Computed values

* Bi3Mg3La [R-3, No. 148], holes: r2SCAN with spin–orbit coupling (remark: The undoped crystal's own electrons and holes change the coefficient by 10 μV/K or more up to 10¹⁸ per cm³ at 600 K and up to 10¹⁹ at 900 K, and the second set's often at heavier doping and lower temperature too. Those values hang on the gap, and on giving electrons and holes the same relaxation time. r2SCAN usually makes a gap too narrow. HSE06 gives these bands a gap of 0.48 eV) 600 K Seebeck coefficient when doped to 1e+18 carriers per cubic centimeter 342 μV/K, 600 K Seebeck coefficient when doped to 1e+19 carriers per cubic centimeter 323 μV/K, 600 K Seebeck coefficient when doped to 1e+20 carriers per cubic centimeter 145 μV/K, 600 K Seebeck coefficient when doped to 1e+21 carriers per cubic centimeter 43 μV/K
* Ga(SO4)F [C2/c], electrons: HSE06 with spin–orbit coupling 600 K Seebeck coefficient when doped to 1e+18 carriers per cubic centimeter -496 μV/K, 600 K Seebeck coefficient when doped to 1e+19 carriers per cubic centimeter -300 μV/K, 600 K Seebeck coefficient when doped to 1e+20 carriers per cubic centimeter -126 μV/K
* half-Heusler ScNiBi [F-43m], electrons: HSE06 with spin–orbit coupling 600 K Seebeck coefficient when doped to 1e+18 carriers per cubic centimeter -12 μV/K, 600 K Seebeck coefficient when doped to 1e+19 carriers per cubic centimeter -91 μV/K, 600 K Seebeck coefficient when doped to 1e+20 carriers per cubic centimeter -248 μV/K, 600 K Seebeck coefficient when doped to 1e+21 carriers per cubic centimeter -97 μV/K
* KScS2 [R-3m], holes: HSE06 with spin–orbit coupling 600 K Seebeck coefficient when doped to 1e+18 carriers per cubic centimeter 632 μV/K, 600 K Seebeck coefficient when doped to 1e+19 carriers per cubic centimeter 435 μV/K, 600 K Seebeck coefficient when doped to 1e+20 carriers per cubic centimeter 246 μV/K, 600 K Seebeck coefficient when doped to 1e+21 carriers per cubic centimeter 79 μV/K
* Y4N2Se2S [C2/m, No. 12], electron carriers: r2SCAN with spin–orbit coupling 600 K Seebeck coefficient when doped to 1e+18 carriers per cubic centimeter -649 μV/K, 600 K Seebeck coefficient when doped to 1e+19 carriers per cubic centimeter -450 μV/K, 600 K Seebeck coefficient when doped to 1e+20 carriers per cubic centimeter -252 μV/K, 600 K Seebeck coefficient when doped to 1e+21 carriers per cubic centimeter -63 μV/K
* AlLiGe [F-43m, No. 216], electron carriers: HSE06 with spin–orbit coupling 600 K Seebeck coefficient when doped to 1e+18 carriers per cubic centimeter -173 μV/K, 600 K Seebeck coefficient when doped to 1e+19 carriers per cubic centimeter -309 μV/K, 600 K Seebeck coefficient when doped to 1e+20 carriers per cubic centimeter -142 μV/K
* Ca3TeO6 [P21/c, No. 14], electron carriers: r2SCAN with spin–orbit coupling 600 K Seebeck coefficient when doped to 1e+18 carriers per cubic centimeter -557 μV/K, 600 K Seebeck coefficient when doped to 1e+19 carriers per cubic centimeter -362 μV/K, 600 K Seebeck coefficient when doped to 1e+20 carriers per cubic centimeter -193 μV/K, 600 K Seebeck coefficient when doped to 1e+21 carriers per cubic centimeter -90 μV/K
* Ga3PTe3 [Cm], electrons: r2SCAN with spin–orbit coupling (remark: The undoped crystal's own electrons and holes change the coefficient by 10 μV/K or more up to 10¹⁸ per cm³ at 300 K, up to 10¹⁹ at 600 K and up to 10²⁰ at 900 K, and the second set's often at heavier doping and lower temperature too. Those values hang on the gap, and on giving electrons and holes the same relaxation time. r2SCAN usually makes a gap too narrow. HSE06 gives these bands a gap of 0.38 eV) 600 K Seebeck coefficient when doped to 1e+18 carriers per cubic centimeter -89 μV/K, 600 K Seebeck coefficient when doped to 1e+19 carriers per cubic centimeter -135 μV/K, 600 K Seebeck coefficient when doped to 1e+20 carriers per cubic centimeter -144 μV/K, 600 K Seebeck coefficient when doped to 1e+21 carriers per cubic centimeter -52 μV/K
* γ′-GaSe, electron carriers: HSE06 with spin–orbit coupling 600 K Seebeck coefficient when doped to 1e+18 carriers per cubic centimeter -405 μV/K, 600 K Seebeck coefficient when doped to 1e+19 carriers per cubic centimeter -242 μV/K, 600 K Seebeck coefficient when doped to 1e+20 carriers per cubic centimeter -165 μV/K, 600 K Seebeck coefficient when doped to 1e+21 carriers per cubic centimeter -81 μV/K
* O3-RhNaO2, electron carriers: r2SCAN with spin–orbit coupling 600 K Seebeck coefficient when doped to 1e+18 carriers per cubic centimeter -740 μV/K, 600 K Seebeck coefficient when doped to 1e+19 carriers per cubic centimeter -541 μV/K, 600 K Seebeck coefficient when doped to 1e+20 carriers per cubic centimeter -345 μV/K, 600 K Seebeck coefficient when doped to 1e+21 carriers per cubic centimeter -163 μV/K
* RuBr3 [Pmmn, No. 59], holes: HSE06 with spin–orbit coupling 600 K Seebeck coefficient when doped to 1e+18 carriers per cubic centimeter 806 μV/K, 600 K Seebeck coefficient when doped to 1e+19 carriers per cubic centimeter 610 μV/K, 600 K Seebeck coefficient when doped to 1e+20 carriers per cubic centimeter 412 μV/K, 600 K Seebeck coefficient when doped to 1e+21 carriers per cubic centimeter 214 μV/K
* V2Ba3Se8 [R-3m, No. 166], electron carriers: r2SCAN with spin–orbit coupling (remark: The undoped crystal's own electrons and holes change the coefficient by 10 μV/K or more up to 10¹⁹ per cm³ at 900 K, and the second set's often at heavier doping and lower temperature too. Those values, of which some even have their sign reversed, hang on the gap, and on giving electrons and holes the same relaxation time. r2SCAN usually makes a gap too narrow. HSE06 gives these bands a gap of 1.50 eV) 600 K Seebeck coefficient when doped to 1e+18 carriers per cubic centimeter -733 μV/K, 600 K Seebeck coefficient when doped to 1e+19 carriers per cubic centimeter -542 μV/K, 600 K Seebeck coefficient when doped to 1e+20 carriers per cubic centimeter -344 μV/K, 600 K Seebeck coefficient when doped to 1e+21 carriers per cubic centimeter -142 μV/K
* SrYAgSeS2 [Cmcm], holes: r2SCAN with spin–orbit coupling 600 K Seebeck coefficient when doped to 1e+18 carriers per cubic centimeter 646 μV/K, 600 K Seebeck coefficient when doped to 1e+19 carriers per cubic centimeter 449 μV/K, 600 K Seebeck coefficient when doped to 1e+20 carriers per cubic centimeter 262 μV/K, 600 K Seebeck coefficient when doped to 1e+21 carriers per cubic centimeter 101 μV/K
* HgAg4Ge2S7 [Cc, No. 9], holes: HSE06 with spin–orbit coupling 600 K Seebeck coefficient when doped to 1e+18 carriers per cubic centimeter 665 μV/K, 600 K Seebeck coefficient when doped to 1e+19 carriers per cubic centimeter 466 μV/K, 600 K Seebeck coefficient when doped to 1e+20 carriers per cubic centimeter 270 μV/K, 600 K Seebeck coefficient when doped to 1e+21 carriers per cubic centimeter 89 μV/K
* Ruddlesden–Popper Ti2Nd2O5S2, holes: r2SCAN with spin–orbit coupling (remark: The undoped crystal's own electrons and holes change the coefficient by 10 μV/K or more up to 10¹⁸ per cm³ at 900 K, and the second set's often at heavier doping and lower temperature too. Those values hang on the gap, and on giving electrons and holes the same relaxation time. r2SCAN usually makes a gap too narrow. In the DFT code and without spin-orbit coupling, HSE06 gives these bands a gap of 2.02 eV) 600 K Seebeck coefficient when doped to 1e+18 carriers per cubic centimeter 574 μV/K, 600 K Seebeck coefficient when doped to 1e+19 carriers per cubic centimeter 377 μV/K, 600 K Seebeck coefficient when doped to 1e+20 carriers per cubic centimeter 192 μV/K, 600 K Seebeck coefficient when doped to 1e+21 carriers per cubic centimeter 100 μV/K
* RbAlF4 [P4/mbm], holes: HSE06 with spin–orbit coupling 600 K Seebeck coefficient when doped to 1e+18 carriers per cubic centimeter 861 μV/K, 600 K Seebeck coefficient when doped to 1e+19 carriers per cubic centimeter 662 μV/K, 600 K Seebeck coefficient when doped to 1e+20 carriers per cubic centimeter 464 μV/K, 600 K Seebeck coefficient when doped to 1e+21 carriers per cubic centimeter 268 μV/K